Simulation summary

Within SevenNet-l3i5 (machine-learned potential), BaLaZn₂Si₂ in P3̄m1, trigonal is found to have a unit cell volume of 147.9 Å³ and a number of atoms in the cell of 6.

Sc2InS in C2/m was studied in HSE06, where its unit cell volume equals 166.0 Å³, its number of atoms in the cell equals 8 and its volume per atom equals 20.75 Å³.

L12 Ni3Fe in Pm-3m was studied in CHGNet 0.3.0 (machine-learned potential), where its unit cell volume (Z = 1) equals 43.70 Å³.

Within PET-MAD-S 1.6 (machine-learned potential), WRu₂Al in Fm3̄m, cubic is found to have a unit cell volume (Z = 4) of 227.4 Å³.

Within r²SCAN, NbNiGe in Pnma is found to have a unit cell volume (12 atoms) of 169.4 Å³.

Within r²SCAN, germanium telluride in P6₃/mmc, hexagonal is found to have a unit cell volume of 108.9 Å³ and a number of formula units Z of 2.

Within MS-PBEl, BaSiS₃ in C2/m, monoclinic is found to have a unit cell volume of 536.6 Å³ and a number of formula units Z of 4.

Within r²SCAN+rVV10, SbAsTe2Se in R3m is found to have a unit cell volume (hexagonal axes, 15 atoms) of 432.3 Å³ and a volume per atom of 28.82 Å³.

Within vdW-DF2, CdFe₂SiP in I4mm, tetragonal is found to have a unit cell volume (10 atoms) of 150.3 Å³.

Within MACE-MPA-0+D3(BJ) (machine-learned potential), ferroelectric LiTaO3 in R3c is found to have a unit cell volume (hexagonal axes) of 317.2 Å³ and a number of formula units Z of 6.

Within MACE-MPA-0 (machine-learned potential), Sr2Cu3O5 in Immm is found to have a unit cell volume (20 atoms) of 254.8 Å³.

MgZnSi₂P₄ in Cm, monoclinic was studied in r²SCAN+rVV10, where its unit cell volume equals 317.5 Å³ and its number of formula units Z equals 2.

Within r²SCAN, Mg₅Ga₂Pb in I4/mcm, tetragonal is found to have a unit cell volume (32 atoms) of 705.6 Å³ and a volume per atom of 22.05 Å³.

Sc2GaS in C2/m was studied in MACE-MPA-0 (machine-learned potential), where its unit cell volume equals 155.1 Å³ and its number of atoms in the cell equals 8.

Within PET-OMAD-S (machine-learned potential), zinc telluride is found to have a unit cell volume of 224.1 Å³, a number of atoms in the cell of 8 and a volume per atom of 28.01 Å³.

Within r²SCAN, Lu₂O₂Te in Pnma, orthorhombic is found to have a unit cell volume of 355.0 Å³ and a number of atoms in the cell of 20.

Within GGA-PBEsol, InAlPSb in P3m1, trigonal is found to have a unit cell volume (4 atoms) of 108.9 Å³.

Within GGA-PBE, monoclinic bismuth antimonate in C2/c, monoclinic is found to have a unit cell volume of 332.6 Å³, a number of atoms in the cell of 24 and a volume per atom of 13.86 Å³.

GeSi3 in P2/m was studied in GGA-PBE, where its unit cell volume equals 169.1 Å³, its number of formula units Z equals 2 and its volume per atom equals 21.14 Å³.

Rb₂SeCl₄Br₂ in I4/mmm, tetragonal was studied in r²SCAN, where its unit cell volume equals 543.3 Å³ and its number of atoms in the cell equals 18.

Within r²SCAN, TiRh₆B₄ in P6̄m2, hexagonal is found to have a unit cell volume (11 atoms) of 123.0 Å³.

Within TPSS, GaScB₂N₄ in I4̄m2, tetragonal is found to have a unit cell volume of 162.7 Å³ and a number of atoms in the cell of 16.

Within r²SCAN, K2Si4O9 in P63/m is found to have a unit cell volume of 361.2 Å³, a number of atoms in the cell of 30 and a volume per atom of 12.04 Å³.

Au₅Cu₃ in P4/mmm, tetragonal was studied in HSEsol, where its unit cell volume equals 119.6 Å³, its number of formula units Z equals 1 and its volume per atom equals 14.95 Å³.